Computed values

cesium tin oxide Cs4SnO4 (P-43n)
functional: DFT-HSE06
calculated VBM–CBM gap: 4.37 eV

ScAlO3 (scandium aluminate) (R3c)
functional: DFT-r2SCAN
density ρ: 4.09 g/cm^3
decomposition energy (negative if stable): 55 meV/atom
cohesion energy: 6.75 eV per atom
measured: ScAlO3 (perovskite, Pnma): density = 4.28 g/cm³

NbFe5 (F-43m)
functional: DFT-r2SCAN
remark: metallic, and in good metals electrons carry most of the heat
Pugh's ratio B/G: 1.73
longitudinal speed of sound: 6.16 km/s
shear wave velocity: 3.52 km/s
average sound speed v_avg: 3.91 km/s
Debye temperature TD: 497 K
minimum phonon thermal conductivity: 1.3 W/m·K

barium copper scandium oxide Ba2CuScO4 (P4/mmm)
functional: DFT-HSE06
calculated minimum vertical gap between the valence and conduction bands: 3.53 eV
calculated Eg^SOC: 3.40 eV